AgCu3O4 [#84] by r²SCAN => electron density-of-states effective mass 5.7 m0, effective DOS Nc (T = 300 K) 3.4e+20 cm^-3, spacing of the two lowest conduction bands in the spin channel of the CBM 0.00 eV, hole eff. mass 3.3 m0, m*_DOS,h 5.3 m0, valence band effective density of states Nv at 300 K 3.1e+20 cm^-3
CsNpF6 [R-3] by r²SCAN => electron density-of-states effective mass 36 m0, effective DOS Nc (T = 300 K) 5.5e+21 cm^-3, spacing of the two lowest conduction bands in the spin channel of the CBM 0.00 eV, exchange splitting between the conduction band minima of the two spin channels 0.47 eV, m*_DOS,h 27 m0, valence band effective density of states Nv at 300 K 3.5e+21 cm^-3
BiMn2ScO6 [#146] by r²SCAN+U => electron density-of-states effective mass 2.1 m0, effective DOS Nc (T = 300 K) 7.7e+19 cm^-3, spacing of the two lowest conduction bands in the spin channel of the CBM 0.92 eV, exchange splitting between the conduction band minima of the two spin channels 1.56 eV, hole eff. mass 0.89 m0, m*_DOS,h 1.8 m0
Cs2BaCeSe4 [#10] by r²SCAN+rVV10 => electron density-of-states effective mass 19 m0, effective DOS Nc (T = 300 K) 2.1e+21 cm^-3, ΔE to next CB 0.00 eV, hole eff. mass 0.96 m0, m*_DOS,h 0.92 m0, valence band effective density of states Nv at 300 K 2.2e+19 cm^-3
InAl2Br8 [C2/m] by r²SCAN+rVV10 => electron density-of-states effective mass 3.9 m0, effective DOS Nc (T = 300 K) 2e+20 cm^-3, spacing of the two lowest conduction bands in the spin channel of the CBM 2.62 eV, hole eff. mass 8.1 m0, m*_DOS,h 11 m0, valence band effective density of states Nv at 300 K 8.6e+20 cm^-3
Na2MgZn2Se4 [#12] by r²SCAN => electron density-of-states effective mass 0.21 m0, effective DOS Nc (T = 300 K) 2.4e+18 cm^-3, ΔE to next CB 0.62 eV, hole eff. mass 0.82 m0, m*_DOS,h 3.3 m0, valence band effective density of states Nv at 300 K 1.5e+20 cm^-3
CuPO3 [R-3] by r²SCAN => electron density-of-states effective mass 0.95 m0, effective DOS Nc (T = 300 K) 2.3e+19 cm^-3, ΔE to next CB 0.68 eV, hole eff. mass 30 m0, m*_DOS,h 25 m0, valence band effective density of states Nv at 300 K 3.1e+21 cm^-3
CsZrSe2F [#11] by r²SCAN+rVV10 => electron density-of-states effective mass 3.6 m0, effective DOS Nc (T = 300 K) 1.7e+20 cm^-3, ΔE to next CB 0.21 eV, hole eff. mass 0.51 m0, m*_DOS,h 2.0 m0, valence band effective density of states Nv at 300 K 7e+19 cm^-3
Sr(H2PO4)2 [#1] by r²SCAN+rVV10 => electron density-of-states effective mass 0.50 m0, effective DOS Nc (T = 300 K) 9e+18 cm^-3, ΔE to next CB 2.17 eV, hole eff. mass 18 m0, m*_DOS,h 14 m0, valence band effective density of states Nv at 300 K 1.3e+21 cm^-3
Bi3O2S3 [#139] by r²SCAN+rVV10 => electron density-of-states effective mass 1.1 m0, effective DOS Nc (T = 300 K) 3.1e+19 cm^-3, ΔE to next CB 0.00 eV, hole eff. mass 1.1 m0, m*_DOS,h 2.2 m0, valence band effective density of states Nv at 300 K 8.2e+19 cm^-3
TiVO4 [Cm] by r²SCAN+U => electron density-of-states effective mass 3.4 m0, effective DOS Nc (T = 300 K) 1.6e+20 cm^-3, spacing of the two lowest conduction bands in the spin channel of the CBM 0.49 eV, exchange splitting between the conduction band minima of the two spin channels 0.41 eV, hole eff. mass 4.0 m0, m*_DOS,h 5.0 m0
Hg2Co2O2(SO4)2·H2O [#57] by r²SCAN+U => electron density-of-states effective mass 0.61 m0, effective DOS Nc (T = 300 K) 1.2e+19 cm^-3, spacing of the two lowest conduction bands in the spin channel of the CBM 0.21 eV, hole eff. mass 45 m0, m*_DOS,h 17 m0, valence band effective density of states Nv at 300 K 1.7e+21 cm^-3
cubic Cr3B7O13I boracite by r²SCAN+U => electron density-of-states effective mass 21 m0, effective DOS Nc (T = 300 K) 2.4e+21 cm^-3, spacing of the two lowest conduction bands in the spin channel of the CBM 0.00 eV, hole eff. mass 3.9 m0, m*_DOS,h 3.6 m0, valence band effective density of states Nv at 300 K 1.7e+20 cm^-3
YCu5S4 [#71] by r²SCAN => electron density-of-states effective mass 0.13 m0, effective DOS Nc (T = 300 K) 1.2e+18 cm^-3, ΔE to next CB 0.82 eV, hole eff. mass 0.54 m0, m*_DOS,h 1.7 m0, valence band effective density of states Nv at 300 K 5.4e+19 cm^-3
Fr2LiAcCl6 [Fm-3m] by r²SCAN+rVV10 => electron density-of-states effective mass 0.36 m0, effective DOS Nc (T = 300 K) 5.3e+18 cm^-3, ΔE to next CB 0.20 eV, hole eff. mass 2.7 m0, m*_DOS,h 11 m0, valence band effective density of states Nv at 300 K 8.7e+20 cm^-3
ordered CdTe0.75S0.25 [#25] by r²SCAN+rVV10 => electron density-of-states effective mass 0.11 m0, effective DOS Nc (T = 300 K) 8.6e+17 cm^-3, ΔE to next CB 1.72 eV, hole eff. mass 0.45 m0, m*_DOS,h 1.4 m0, valence band effective density of states Nv at 300 K 4.1e+19 cm^-3
Cs3TaTe2S2 [#42] by r²SCAN+rVV10 => electron density-of-states effective mass 1.1 m0, effective DOS Nc (T = 300 K) 3e+19 cm^-3, ΔE to next CB 0.20 eV, hole eff. mass 1.9 m0, m*_DOS,h 4.0 m0, valence band effective density of states Nv at 300 K 2e+20 cm^-3
C13H10CdCl2N6 [P-1] by r²SCAN+rVV10 => electron density-of-states effective mass 2.5 m0, effective DOS Nc (T = 300 K) 9.9e+19 cm^-3, ΔE to next CB 0.16 eV, hole eff. mass 12 m0, m*_DOS,h 12 m0, valence band effective density of states Nv at 300 K 1e+21 cm^-3
Fr2NaTbBr6 [#225] by r²SCAN+rVV10 => electron density-of-states effective mass 4.2 m0, effective DOS Nc (T = 300 K) 2.1e+20 cm^-3, ΔE to next CB 0.00 eV, hole eff. mass 1.9 m0, m*_DOS,h 7.4 m0, valence band effective density of states Nv at 300 K 5e+20 cm^-3
Dy2O2(SO4) [#15] by r²SCAN => electron density-of-states effective mass 1.2 m0, effective DOS Nc (T = 300 K) 3.4e+19 cm^-3, ΔE to next CB 0.39 eV, hole eff. mass 2.4 m0, m*_DOS,h 12 m0, valence band effective density of states Nv at 300 K 1.1e+21 cm^-3
Pb3Bi2S6 [C2/m] by r²SCAN+rVV10 => electron density-of-states effective mass 0.44 m0, effective DOS Nc (T = 300 K) 7.3e+18 cm^-3, ΔE to next CB 0.36 eV, hole eff. mass 0.64 m0, m*_DOS,h 0.72 m0, valence band effective density of states Nv at 300 K 1.5e+19 cm^-3
CsKLiCl3 [#63] by r²SCAN+rVV10 => electron density-of-states effective mass 0.46 m0, effective DOS Nc (T = 300 K) 7.8e+18 cm^-3, ΔE to next CB 0.86 eV, hole eff. mass 5.6 m0, m*_DOS,h 6.9 m0, valence band effective density of states Nv at 300 K 4.6e+20 cm^-3
SrCaF4 [I41/amd] by r²SCAN => electron density-of-states effective mass 0.55 m0, effective DOS Nc (T = 300 K) 1e+19 cm^-3, ΔE to next CB 0.91 eV, hole eff. mass 2.7 m0, m*_DOS,h 7.3 m0, valence band effective density of states Nv at 300 K 5e+20 cm^-3
Cs2Li3AlO4 [#72] by r²SCAN => electron density-of-states effective mass 1.1 m0, effective DOS Nc (T = 300 K) 3e+19 cm^-3, ΔE to next CB 0.01 eV, hole eff. mass 4.5 m0, m*_DOS,h 5.7 m0, valence band effective density of states Nv at 300 K 3.4e+20 cm^-3
Ra2Ca2P2O [#139] by r²SCAN+rVV10 => electron density-of-states effective mass 0.38 m0, effective DOS Nc (T = 300 K) 6e+18 cm^-3, ΔE to next CB 1.26 eV, hole eff. mass 0.43 m0, m*_DOS,h 0.87 m0, valence band effective density of states Nv at 300 K 2e+19 cm^-3
Mg2Am3Sb3O14 [#166] by r²SCAN => electron density-of-states effective mass 6.2 m0, effective DOS Nc (T = 300 K) 3.8e+20 cm^-3, spacing of the two lowest conduction bands in the spin channel of the CBM 0.01 eV, exchange splitting between the conduction band minima of the two spin channels 0.41 eV, hole eff. mass 3.6 m0, m*_DOS,h 3.7 m0
K2WO2(P2O7) [#15] by r²SCAN => electron density-of-states effective mass 19 m0, effective DOS Nc (T = 300 K) 2.2e+21 cm^-3, ΔE to next CB 0.00 eV, m*_DOS,h 20 m0, valence band effective density of states Nv at 300 K 2.3e+21 cm^-3, energy offset between the first and second valence bands 0.00 eV
K2NaPuO5 [Immm] by r²SCAN => electron density-of-states effective mass 9.1 m0, effective DOS Nc (T = 300 K) 6.9e+20 cm^-3, spacing of the two lowest conduction bands in the spin channel of the CBM 0.00 eV, hole eff. mass 4.5 m0, m*_DOS,h 6.9 m0, valence band effective density of states Nv at 300 K 4.6e+20 cm^-3
C14H32B2CoO18 [#2] by r²SCAN+rVV10 => electron density-of-states effective mass 11 m0, effective DOS Nc (T = 300 K) 8.6e+20 cm^-3, spacing of the two lowest conduction bands in the spin channel of the CBM 0.01 eV, exchange splitting between the conduction band minima of the two spin channels 0.03 eV, m*_DOS,h 16 m0, valence band effective density of states Nv at 300 K 1.6e+21 cm^-3
La2O2Te [#139] by r²SCAN => electron density-of-states effective mass 4.0 m0, effective DOS Nc (T = 300 K) 2e+20 cm^-3, ΔE to next CB 0.11 eV, hole eff. mass 0.58 m0, m*_DOS,h 3.3 m0, valence band effective density of states Nv at 300 K 1.5e+20 cm^-3
C3H10CaCl2N2O4 [P-1] by r²SCAN+rVV10 => electron density-of-states effective mass 7.3 m0, effective DOS Nc (T = 300 K) 4.9e+20 cm^-3, ΔE to next CB 0.04 eV, hole eff. mass 8.8 m0, m*_DOS,h 8.8 m0, valence band effective density of states Nv at 300 K 6.5e+20 cm^-3
Sr5Bi2O2 [#123] by r²SCAN+rVV10 => electron density-of-states effective mass 0.33 m0, effective DOS Nc (T = 300 K) 4.8e+18 cm^-3, ΔE to next CB 0.49 eV, hole eff. mass 0.30 m0, m*_DOS,h 0.64 m0, valence band effective density of states Nv at 300 K 1.3e+19 cm^-3